Simulation summary

PBEsol+DMFT gives a (0001) film of Ti2W3 (about 9 Å thick ({111} on the underlying cubic axes), with Al for the outermost Ti) an electronic specific-heat coefficient γ of 11.770 mJ/(mol K²).

r²SCAN predicts that YGa2 in I41/amd, no. 141 has a ΔE_hull of 14 meV per atom, an E_coh of 4.03 eV per atom, a Fermi-level density of states of 0.43 per eV per atom, a Sommerfeld parameter γ from the bare DOS at EF of 3.09 mJ/(mol K²) and a crystal density of 6.06 g/cm3.

PBEsol+DMFT gives Ti2Zr2O in P4/mmm, no. 123 (-1.6% equibiaxial strain in (110)) an electronic specific-heat coefficient γ of 17.280 mJ/(mol K²).

r²SCAN gives Ba5Al5Pb in P-6m2, no. 187 an entropy of lattice vibrations at 50 K of 94 J/(mol K), an entropy of lattice vibrations at 100 K of 209 J/(mol K), an entropy of lattice vibrations at 200 K of 368 J/(mol K), an entropy of lattice vibrations at 298 K of 471 J/(mol K), an entropy of lattice vibrations at 600 K of 658 J/(mol K) and an entropy of lattice vibrations at 1000 K of 798 J/(mol K).

r²SCAN gives Sr2CaAl2Ge2 in Immm a ΔE_hull of 23 meV per atom, an E_coh of 3.53 eV per atom, a Fermi-level density of states of 0.27 per eV per atom, a Sommerfeld parameter γ from the bare DOS at EF of 4.55 mJ/(mol K²) and a crystal density of 3.60 g/cm3.

r²SCAN gives Sc6Sb2AsSe3 in C2/m, no. 12 a ΔE_hull of 37 meV per atom, an E_coh of 4.86 eV per atom, a Fermi-level density of states of 0.42 per eV per atom, a Sommerfeld parameter γ from the bare DOS at EF of 12.0 mJ/(mol K²), a crystal density of 5.16 g/cm3 and a heat of formation with spin-orbit effects included of -1.548 eV per atom.

r²SCAN predicts that Sr6Al2Bi in Immm, no. 71 has a ΔE_hull of 90 meV per atom, an E_coh of 2.60 eV per atom, a Fermi-level density of states of 0.48 per eV per atom, a Sommerfeld parameter γ from the bare DOS at EF of 10.17 mJ/(mol K²), a crystal density of 3.66 g/cm3 and a heat of formation with spin-orbit effects included of -0.347 eV per atom.

r²SCAN gives Ni5Rh2Pd2 in P-1, no. 2 a ΔE_hull of 43 meV per atom, an E_coh of 4.67 eV per atom, a Fermi-level density of states of 1.02 per eV per atom, a Sommerfeld parameter γ from the bare DOS at EF of 21.60 mJ/(mol K²) and a crystal density of 10.55 g/cm3.

r2SCAN+rVV10 predicts that non-crystalline Ge–Sb–Te (25 at.% Ge, 40 at.% Sb and 35 at.% Te) (remark: a learned potential made the glass) has a vibrational entropy S_vib at 300 K of 5.60 k_B per atom and an E_ZPE of 20.1 meV per atom.

r²SCAN predicts that MnAgAu4Al2 in R-3m, no. 166 has a ΔE_hull of 38 meV per atom, an E_coh of 3.65 eV per atom, a Fermi-level density of states of 0.30 per eV per atom, a Sommerfeld parameter γ from the bare DOS at EF of 5.76 mJ/(mol K²), a crystal density of 12.7 g/cm3 and a heat of formation with spin-orbit effects included of -0.297 eV per atom.

r²SCAN gives Sr6GaRu2O12 in C2/m, no. 12 a Cv(50 K) of 84 J/(mol K), a Cv(100 K) of 218 J/(mol K), a Cv(200 K) of 370 J/(mol K), a Cv(298 K) of 437 J/(mol K), a Cv(600 K) of 498 J/(mol K) and a Cv(1000 K) of 514 J/(mol K).

r²SCAN predicts that Na3MnV2Se6 in C2/m, no. 12 has a ΔE_hull of 1 meV per atom, an E_coh of 3.69 eV per atom, a Fermi-level density of states of 0.27 per eV per atom, a Sommerfeld parameter γ from the bare DOS at EF of 7.6 mJ/(mol K²) and a crystal density of 4.61 g/cm3.

r²SCAN gives ZnIn6Sn2 in C2/m, no. 12 a ΔE_hull of 87 meV per atom, an E_coh of 2.40 eV per atom, a Fermi-level density of states of 0.42 per eV per atom, a Sommerfeld parameter γ from the bare DOS at EF of 9.00 mJ/(mol K²), a crystal density of 7.18 g/cm3 and a heat of formation with spin-orbit effects included of 0.084 eV per atom.

r²SCAN gives LaRh2Ga3 in P6/mmm, no. 191 a ΔE_hull of 80 meV per atom, an E_coh of 4.65 eV per atom, a Fermi-level density of states of 0.82 per eV per atom, a Sommerfeld parameter γ from the bare DOS at EF of 11.58 mJ/(mol K²) and a crystal density of 8.57 g/cm3.

r2SCAN+rVV10 predicts that amorphous Y38Al34Hf28 oxynitride with 44% N (remark: a learned potential made the glass) has a vibrational entropy S_vib at 300 K of 2.26 k_B per atom and an E_ZPE of 72.0 meV per atom.

r2SCAN+rVV10 predicts that TaNiS5 in Cmcm, no. 63 has a ΔE_hull of 83 meV per atom, an E_coh of 4.75 eV per atom, a Fermi-level density of states of 0.21 per eV per atom, a Sommerfeld parameter γ from the bare DOS at EF of 3.50 mJ/(mol K²), a crystal density of 5.13 g/cm3 and a heat of formation with spin-orbit effects included of -0.662 eV per atom.

PET-OMAD-S (machine-learned potential) gives B2CTe in I-42d, no. 122 a lowest zone-center optical phonon frequency (negative if imaginary) of 178.8 1/cm, a direction-averaged CLTE at 300 K of 3.500 ppm/°C, a linear thermal expansivity normal to the c-axis at 300 K of 2.876 ppm/°C, a linear expansion coefficient α∥c at 300 K of 4.747 ppm/°C, a Grüneisen coefficient at a temperature of 300 K of 0.814 and a CP(T = 300 K) of 62.92 J/(mol K).

r²SCAN predicts that BaAl2SiS6 in P1, no. 1 has a Cv(50 K) of 56 J/(mol K), a Cv(100 K) of 114 J/(mol K), a Cv(200 K) of 181 J/(mol K), a Cv(298 K) of 211 J/(mol K), a Cv(600 K) of 238 J/(mol K) and a Cv(1000 K) of 245 J/(mol K).

r2SCAN+rVV10 predicts that Y8PtTe4S3 in R-3m, no. 166 has a ΔE_hull of 34 meV per atom, an E_coh of 5.58 eV per atom, a Fermi-level density of states of 0.39 per eV per atom, a Sommerfeld parameter γ from the bare DOS at EF of 14.7 mJ/(mol K²), a crystal density of 6.16 g/cm3 and a heat of formation with spin-orbit effects included of -1.818 eV per atom.

r²SCAN gives BiPdSe in P213, no. 198 a ΔE_hull of 0.0 meV per atom, an E_coh of 3.38 eV per atom, a Fermi-level density of states of 0.39 per eV per atom, a Sommerfeld parameter γ from the bare DOS at EF of 2.76 mJ/(mol K²), a crystal density of 9.55 g/cm3 and a heat of formation with spin-orbit effects included of -0.365 eV per atom. When it is measured, the density is 9.86 g/cm³ (padmaite).

r2SCAN+rVV10 gives AgF2 in Pbcn, no. 60 a Cv(50 K) of 18.3 J/(mol K), a Cv(100 K) of 38.4 J/(mol K), a Cv(200 K) of 59.1 J/(mol K), a Cv(298 K) of 66.6 J/(mol K), a Cv(600 K) of 72.6 J/(mol K) and a Cv(1000 K) of 74.1 J/(mol K).

r2SCAN+U gives Ba3Fe2RuO9 in P-3m1, no. 164 a ΔE_hull of 7 meV per atom, a Fermi-level density of states of 0.44 per eV per atom, a Sommerfeld parameter γ from the bare DOS at EF of 15.5 mJ/(mol K²) and a crystal density of 6.52 g/cm3.

r2SCAN+rVV10 predicts that MnPS3 in P-31m has a Cv(50 K) of 24.0 J/(mol K), a Cv(100 K) of 58.5 J/(mol K), a Cv(200 K) of 92.5 J/(mol K), a Cv(298 K) of 106.5 J/(mol K), a Cv(600 K) of 119.5 J/(mol K) and a Cv(1000 K) of 122.5 J/(mol K).

r²SCAN gives Gd5Pt3 in P63/mcm, no. 193 a ΔE_hull of 38 meV per atom, an E_coh of 5.62 eV per atom, a Fermi-level density of states of 0.78 per eV per atom, a Sommerfeld parameter γ from the bare DOS at EF of 14.80 mJ/(mol K²), a crystal density of 11.46 g/cm3 and a heat of formation with spin-orbit effects included of -0.963 eV per atom.